crystal	space group	theory	result
ScHf5C6	C2/m	r²SCAN	conventional cell volume 300.2 Å³; number of atoms in the cell 24
Ti₅CN₄	#71	GGA-PBE	unit cell volume 194.0 Å³; number of atoms in the cell 20
Sn₂Ti₅H₈	#123	r²SCAN	cell volume 150.8 Å³; number of atoms in the cell 15
In₆Cs₈Si₇O₂₆	#1	r2SCANh	conventional cell volume (Z = 1) 793.8 Å³; volume per atom 16.89 Å³
PtInHf₄N₂	#187	HSE	unit cell volume (Z = 1) 128.0 Å³; volume per atom 16.00 Å³
ordered Hg₀.₅Zn₀.₅S₀.₂₅Se₀.₇₅	#160	GGA-PBEsol	cell volume V (hexagonal axes, 24 atoms) 593.4 Å³
V₁₁MnN₆H₂	#6	r²SCAN	volume of the unit cell (Z = 1) 188.6 Å³; volume per atom 9.430 Å³
LiScPdGe	F-43m	PET-OMat-S (machine-learned potential)	conventional cell volume 249.5 Å³; number of atoms in the cell 16; volume per atom 15.60 Å³